Computed values

formula; space group; functional; magnetic polarization J [T]; spin polarization of the density of states at the Fermi level [%]
FeNi3Pt2; Fmmm; r2SCAN meta-GGA; 0.95; -72